DFT results

## NaErS2 (R-3m), magnesium substitutional on erbium
r2SCAN with HSE06 band edges results
unpaired electron count excluding 4f shells at charge +1: 0.00
unpaired electron count excluding 4f shells at charge 0: 1
unpaired electron count excluding 4f shells at charge -1: 0.00

## Mg2WMoN4 (P-6m2)
AM05 results
direction-averaged hole mass m_h (harmonic mean): 0.391 m₀

## La2Ag3GaAl4 (P-4m2)
DFT (r2SCAN) results
shear modulus μ: 40.9 GPa
Young's modulus of elasticity: 105 GPa
Poisson coefficient: 0.29
theoretical density: 6.13 g/cm³
bulk modulus of elasticity: 82.2 GPa
universal anisotropy index A^U: 0.40

## Ca2AsI (R-3m)
r2SCAN+rVV10 results
W_ad on Ag(001) (r²SCAN+rVV10): 0.31 J m-2
interfacial energy γ with the silver (001) surface calculated using r2SCAN+rVV10: 1.42 J m-2
r2SCAN+rVV10 wetting ratio with Ag(001): 0.12

## LuMoO4Cl (P-1)
DFT (r2SCAN) results
constant-volume specific heat (Cv, 298 K): 0.370 J/(g K)

## RbRuF6(11-20) slab (R-3m), 11.7 Å film
DFT-PBEsol results
net spin moment: 0.38 μ_B/atom

## WC-type ZrTe, phosphorus substitutional on tellurium, 1 in 18
rMS-RPBEl results
density of electronic states g(E) within roughly 0.4 eV on either side of the Fermi level: 0.321 states/eV per atom

## Ca4Hf4O11 (Pm)
HSE06 with spin–orbit coupling results
Seebeck coefficient at zero doping and 900 K with 1/τ(E) ∝ DOS(E): 389 μV K⁻¹

## YBi3O6 (R-3)
DFT (r2SCAN) results
remark: without LO-TO splitting
maximum zone-center phonon frequency (no LO-TO splitting): 623 cm^-1

## Ag2SnSSe2 (Cmc2_1)
DFT-PBEsol results
Hill shear modulus: 13.37 GPa
Young's modulus E in the Hill approximation: 36.93 GPa
Voigt-Reuss-Hill Poisson ratio ν_VRH: 0.382
longitudinal acoustic velocity (polycrystalline average): 3.511 km/s
polycrystalline shear wave velocity: 1.537 km/s
Debye temperature from elastic constants: 175.2 K

## yavapaiite-type BaSn(PO4)2, oxygen interstitial, in the growth that favours it most
r2SCAN with HSE06 band edges results
formation energy with the Fermi level at midgap: 3.67 eV

## Hf2TlC (P63/mmc), holes
r2SCAN with spin–orbit coupling results
remark: The undoped crystal's own electrons and holes change the coefficient by 10 μV/K or more up to 10²¹ per cm³ at 300 K, up to 10²¹ at 600 K and up to 10²¹ at 900 K, and the second set's often at heavier doping and lower temperature too. Those values hang on the overlap, and on giving electrons and holes the same relaxation time. r2SCAN can close a real gap. HSE06 gives these bands no gap
maximum S²σ/τ at 300 K: 1.9 ×10¹⁰ W/(m K² s)
maximum S²σ/τ at 600 K: 6.1 ×10¹⁰ W/(m K² s)
maximum S²σ/τ at 900 K: 10 ×10¹⁰ W/(m K² s)

## LiPtCd2 (Fm-3m)
DFT (r2SCAN) results
average Bader volume of Li: 3.6 Å³
average Bader volume of Pt: 25.1 Å³
average Bader volume of Cd: 19.8 Å³

## Na2PbNpCl8 (P2/m)
r2SCAN+rVV10 shifted to the HSE06 gap results
refractive index extrapolated to infinite wavelength: 1.81
ion-clamped dielectric constant: 3.29
RI at 589 nm: 1.89
long-wavelength birefringence: 0.088
birefringence Δn at 589 nm: 0.141
lowest photon energy with direct absorption coefficient α_dir ≥ 1 μm⁻¹: 2.21 eV

## Ge3As2P (C2/m), p-type transport
HSE06 with spin–orbit coupling results
600 K Seebeck coefficient when doped to 1e+18 carriers per cubic centimeter: 546 μV K⁻¹
600 K Seebeck coefficient when doped to 1e+19 carriers per cubic centimeter: 349 μV K⁻¹
600 K Seebeck coefficient when doped to 1e+20 carriers per cubic centimeter: 162 μV K⁻¹

## Rb2TlNi2F7 (I4/mmm)
hybrid DFT (HSE06) results
calculated minimum vertical gap between the valence and conduction bands: 5.04 eV
bandgap calculated with spin–orbit coupling (SOC): 5.01 eV

## AgCuZnGeTe4 (I-4)
r2SCAN+rVV10 results
solar absorptance α_s (opaque): 68 %
T_lum (film thickness 10 nm): 55 %
width of the hyperbolic region: 0.00 eV
average interband contribution to Im(ε) in the 800–2500 nm range: 7.5

## C13H9N2O3ReS (P-1)
hybrid DFT (HSE06) results
calculated band gap: 2.46 eV

## CdNSe2S (P-1)
optB88-vdW results
remark: doubtful: it includes the strain energy of another functional's geometry
energy of mixing ΔE_mix (reference states: CdNSe3 and CdNS3, both in space group R-3): -6.225 meV per atom

## C11H12O3 (C2)
r2SCAN+rVV10 results
conduction-band effective mass: 7.90 m₀

## half-Heusler LiInGe
DFT (r2SCAN) results
B_0: 50 GPa

## Hg3Bi4Sb2 (P-1)
r2SCAN+rVV10 results
B_0: 26 GPa

## CrAu5 (Cmmm), -2.25% biaxial strain in the (001) plane
r2SCAN-L results
density of electronic states g(E) within roughly 0.4 eV on either side of the Fermi level: 0.358 states/eV per atom
maximum local spin moment: 3.794 Bohr magnetons

## Zr2CoIrBi2 (Pm)
hybrid DFT (HSE06) results
calculated minimum vertical gap between the valence and conduction bands: 1.35 eV
bandgap calculated with spin–orbit coupling (SOC): 1.04 eV
calculated spin-orbit-corrected direct band-gap energy: 1.20 eV